{"formula": "In2RuMoSe6", "sg": "P-1", "xc": "r²SCAN+rVV10", "density [g/cc]": 6.14, "signed distance to the hull of all other phases (positive above) [meV per atom]": 74, "atomisation energy per atom [eV/atom]": 4.00}
{"formula": "amorphous arsenic-sulfur (39 at.% As and 61 at.% S)", "xc": "r²SCAN+rVV10", "remark": "a learned potential made the glass", "density [g/cc]": 3.07}
{"formula": "Ca1 F1 Mg1 Nb1 O4", "sg": "C2/c", "xc": "r2SCAN", "density [g/cc]": 3.75}
{"formula": "Hf1 P4 Ti2", "sg": "Immm", "xc": "PBEsol", "density [g/cc]": 6.263, "nearest-neighbor distance averaged over all atoms [Å]": 2.472, "unit cell dimension a [Å]": 3.339, "lattice constant b [Å]": 3.387, "cell length c [Å]": 18.66, "P-site bond distance averaged over the first neighbor shell [Å]": 2.461}
{"formula": "WB2", "sg": "R-3m", "xc": "r2SCAN", "density [g/cc]": 11.92, "signed distance to the hull of all other phases (positive above) [meV per atom]": 18, "atomisation energy per atom [eV/atom]": 7.13, "electronic density of states at the Fermi level N(E_F) [per eV per atom]": 0.11, "experiment": "WB2 (hexagonal): density = 12.75 g/cm³"}
{"formula": "Ba2 Ge1 Se5 Tl2", "sg": "Immm", "xc": "r2SCAN", "density [g/cc]": 5.95, "signed distance to the hull of all other phases (positive above) [meV per atom]": 213, "atomisation energy per atom [eV/atom]": 3.52, "electronic density of states at the Fermi level N(E_F) [per eV per atom]": 0.10}
{"formula": "Ag2 Ga1 In1 Se2 Te2", "sg": "C2", "xc": "r2SCAN", "density [g/cc]": 5.76, "signed distance to the hull of all other phases (positive above) [meV per atom]": 24, "atomisation energy per atom [eV/atom]": 3.01}
{"formula": "Au1 Sc2", "sg": "Pnma", "xc": "PBEsol", "density [g/cc]": 7.68, "signed distance to the hull of all other phases (positive above) [meV per atom]": -75, "electronic density of states at the Fermi level N(E_F) [per eV per atom]": 0.80}
{"formula": "Ir4 Si5", "sg": "P21/m", "xc": "r2SCAN", "density [g/cc]": 11.58, "signed distance to the hull of all other phases (positive above) [meV per atom]": -4, "atomisation energy per atom [eV/atom]": 6.48, "electronic density of states at the Fermi level N(E_F) [per eV per atom]": 0.14}
{"formula": "C3 Mo2 Ta2", "sg": "C2/m", "xc": "r2SCAN", "density [g/cc]": 11.74, "signed distance to the hull of all other phases (positive above) [meV per atom]": 44, "atomisation energy per atom [eV/atom]": 7.55, "electronic density of states at the Fermi level N(E_F) [per eV per atom]": 0.40}
{"formula": "B2 Mn1 Zr2", "sg": "P4/mbm", "xc": "r2SCAN", "density [g/cc]": 6.41}
{"formula": "Nb1 O6 Sc1 Sr2", "sg": "R-3", "xc": "r2SCAN", "density [g/cc]": 5.180, "nearest-neighbor distance averaged over all atoms [Å]": 2.111, "unit cell dimension a [Å]": 5.719, "cell length c [Å]": 13.89, "⟨d⟩ from the Nb site to its 6 NNs [Å]": 1.988}
{"formula": "F1 Ni2 O4 V1", "sg": "P21/c", "xc": "r²SCAN+U", "density [g/cc]": 4.12}
{"formula": "amorphous In20Se80", "xc": "r²SCAN+rVV10", "remark": "a learned potential made the glass", "density [g/cc]": 4.876, "elastic modulus (E) [GPa]": 20.316, "mean coordination number ⟨r⟩": 2.844, "avg. bond length [Å]": 2.579, "formation energy per atom (E_form) [eV/atom]": -0.220}
{"formula": "Cu1 Ir1 Mn1 Ti1", "sg": "P42/mmc", "xc": "r2SCAN", "remark": "doubtful", "density [g/cc]": 10.83, "nearest-neighbor distance averaged over all atoms [Å]": 2.661, "unit cell dimension a [Å]": 3.892, "cell length c [Å]": 7.260, "⟨d⟩ from the Cu site to its 8 NNs [Å]": 2.661}
{"formula": "Al1 Au5 Sc4", "sg": "P4/mmm", "xc": "r2SCAN", "density [g/cc]": 10.6}